Simulation summary

| Crystal | Space group | System | Method | Remark | Result |
|---|---|---|---|---|---|
| orthorhombic GeNNi₂Sr₂ | Immm | - | DFT (r2SCAN) | - | real part of the dielectric function at 633 nm 3.2; imaginary part of the dielectric function at 633 nm 13 |
| tetragonal CaMg₁₄NiO₁₆ | P4/mmm | - | r2SCAN+U shifted to the HSE06 gap | - | ordinary index no at 589 nm (E ⊥ c) 1.73; real part of the refractive index for E ∥ c at 589 nm 1.75 |
| rhombohedral NbSe₆Ta₂W | R3 | - | hybrid DFT (HSE06) | - | E_f -0.5 eV/atom |
| hexagonal AlN₃Sr₃ | P6₃/m | temperature: 300 K | DFT (r2SCAN) | - | cubic force at classical thermal amplitudes (% of harmonic) 17; percentage of the inverse lifetime of heat-carrying phonons due to four-phonon collisions 8; wave-like tunneling share of κL in percent 4 |
| tetragonal hafnium silicate | I4₁/amd | B_Si–B_Si complex | DFT (r2SCAN) | the host may rearrange around B_Si–B_Si(+1); a lower state of B_Si–B_Si(+1) may be missing; the host may rearrange around B_Si–B_Si(0) | metastable ε(+/0) − Ev 0.88 eV |
| hexagonal BiPO4 | P3121 | - | DFT (r2SCAN) | - | modulus of rigidity 42 GPa; modulus of elasticity 104 GPa |
| rhombohedral Ni₃O₆Si | R3 | - | r2SCAN+U, by a search for non-collinear orders | - | net magnetisation with non-collinear spins allowed 4.00 μB per formula unit |
| ScSe | P63/mmc | - | DFT (r2SCAN) | metallic, and in good metals electrons carry most of the heat | κel at room temperature from the Wiedemann–Franz relation 21 W/(m K); K/G 1.65; P-wave velocity VP 5.62 km s⁻¹; transverse acoustic velocity 3.25 km s⁻¹; Debye-averaged speed of sound 3.61 km s⁻¹; θ_Debye 391 K; lower limit of lattice thermal conductivity 0.90 W/(m K) |
| Cu3HfSe4 | P-43m | - | DFT (r2SCAN) | - | real part of the dielectric function at 633 nm 5.2; imaginary part of the dielectric function at 633 nm 1.3 |
| monoclinic MgMn₂O₆W | P2₁/c | - | r2SCAN+U | - | bulk modulus 161 GPa |
| ThPd2Ge2 | I4/mmm | - | PBEsol+SOC | - | ΔSC 0.10 meV; London penetration depth λL 49 nm; ξ 850 nm; phonon-enhanced Sommerfeld coefficient 7.9 mJ/(K² mol of formula units); sum of the spin-up and spin-down DOS at the Fermi energy 0.45 per eV per atom; unscreened plasma energy ħω_pl 4.9 eV |
| trigonal Hf₂N₂S | P3̄m1 | - | revM06 | - | calculated energy gap 3.4 eV |